| Formula | Space group | Functional | Result |
|---|---|---|---|
| monoclinic HfZr3S3Se5 | #8 | rev-vdW-DF2 | unit cell volume 579.7 Å³; number of formula units Z 2 |
| NaPb2PdF11 | C2/m | DFT (r2SCAN) | unit cell volume 472.5 Å³; number of formula units Z 2 |
| orthorhombic xenon | #69 | r2SCAN+D3(BJ) | unit cell volume 543.5 Å³; number of atoms in the cell 8 |
| CeAc4N5 | I4 | DFT (r2SCAN) | unit cell volume 408.0 Å³; number of atoms in the cell 20; volume per atom 20.40 Å³ |
| La2Ni4Ga3Sn | P-4m2 | DFT (r2SCAN) | unit cell volume 180.6 Å³; number of atoms in the cell 10 |
| trigonal Cs4BiTaCl12 | #164 | PET-MAD-S 1.6+D3(BJ) (machine-learned potential) | unit cell volume 572.6 Å³; number of atoms in the cell 18 |
| tetragonal Hg2SeS | #122 | DFT (r2SCAN) | unit cell volume (16 atoms) 445.4 Å³ |
| BaSrZr2O6 | Amm2 | DFT (PBEsol) | unit cell volume 287.9 Å³; number of formula units Z 2 |
| tetragonal Ta2W3CN4 | #139 | PET-MAD-S 1.6 (machine-learned potential) | unit cell volume 214.2 Å³; number of atoms in the cell 20 |
| monoclinic CuTi2MoO6 | #14 | r2SCAN+U | unit cell volume (Z = 8) 905.6 Å³; volume per atom 11.32 Å³ |
| tetragonal MgCdZn2S4 | #111 | DFT (PBEsol) | unit cell volume 170.5 Å³; number of atoms in the cell 8 |
| monoclinic MgTa3H4 | #12 | DFT (r2SCAN) | unit cell volume (Z = 2) 167.7 Å³; volume per atom 10.48 Å³ |
| trigonal SnW2O8 | #164 | HSE06+D3 | unit cell volume (Z = 1) 179.2 Å³ |
| monoclinic InSbTe3 | #10 | DFT-LDA | unit cell volume (10 atoms) 304.7 Å³ |
| rhombohedral Si4CSn3 | #160 | DFT (r2SCAN) | unit cell volume (hexagonal axes, Z = 3) 553.2 Å³ |
| Ag4Cu5O10 | P-1 | DFT (r2SCAN) | unit cell volume 232.0 Å³; number of formula units Z 1 |
| orthorhombic Cd4ZnTe5 | #44 | MACE-MPA-0 (machine-learned potential) | unit cell volume 705.3 Å³; number of formula units Z 2; volume per atom 35.26 Å³ |
| rhombohedral MgCd4S3Te2 | #160 | hybrid DFT (HSE06) | unit cell volume (hexagonal axes) 865.1 Å³; number of atoms in the cell 30 |
| cubic IrSi2 | #225 | DFT (PBEsol) | unit cell volume (Z = 4) 182.9 Å³; volume per atom 15.25 Å³ |
| B20 PtAl | #198 | revTPSS | unit cell volume 115.4 Å³; number of atoms in the cell 8 |
| tetragonal Sc2TiSiC | #123 | hybrid DFT (HSE06) | unit cell volume (5 atoms) 79.55 Å³ |
| tetragonal Ba2SnPbO6 | #123 | DFT (r2SCAN) | unit cell volume (Z = 1) 150.0 Å³ |
| trigonal Ca3Mg2Au2P4 | #164 | DFT (PBEsol) | unit cell volume 227.7 Å³; number of formula units Z 1 |
| trigonal TiCuB | #164 | DFT (PBEsol) | unit cell volume (Z = 2) 68.22 Å³ |